Sr2VN3 [C2/c] was studied in DFT (r2SCAN), where its theoretical electronic band gap equals 1.9 eV.
Cd₈Hg₇RuS₈Te₈ [P1, No. 1] was studied in hybrid DFT (HSE06), where its theoretical electronic band gap equals 0.4 eV.
Ba₃MoO₉Rh₂ [P6₃/mmc, No. 194] was studied in hybrid DFT (HSE06), where its theoretical electronic band gap equals 2.4 eV.
Y4Al4O11 [Pm] was studied in DFT (r2SCAN), where its theoretical electronic band gap equals 2.3 eV.